When a defect pair of a Ge-site vacancy and a Si atom occupying a Ge lattice site (V_{Ge}–Si_{Ge}) in hexagonal GeO₂ is calculated with HSE06 (remark: Si_Ge–v_Ge(0) has rearranged away from the named sites; the host may rearrange around Si_Ge–v_Ge(0); Si_Ge–v_Ge can rearrange into a lower defect; v_Ge can rearrange into a lower defect), the binding energy (positive if they attract) (Fermi level at the host's own trapped hole's level) is 0.32 eV, the binding energy (positive if they attract) (Fermi level at mid-gap) is 0.32 eV and the binding energy (positive if they attract) (between neutral defects) is 0.32 eV.